[r2SCAN+rVV10] Ag₂TcF₈ (C2/m): calculated whole band gap of the insulating spin = 1.90 eV
[r2SCAN+rVV10] Bi3MnSe6 (R3): calculated whole band gap of the insulating spin = 1.47 eV
[r2SCAN+rVV10] NaPbCu2Cl6 (P1): calculated whole band gap of the insulating spin = 2.57 eV
[r²SCAN] Sr₂Rh₂O₇ (Fd3̄m): calculated whole band gap of the insulating spin = 1.61 eV
[r²SCAN] BaAg₂BiF₈ (Pmn2₁): calculated whole band gap of the insulating spin = 4.23 eV
[r²SCAN] Co3Ta2S8 (Pbam): calculated whole band gap of the insulating spin = 0.65 eV
[r2SCAN+rVV10] SrEuPBr (R3m): calculated whole band gap of the insulating spin = 1.75 eV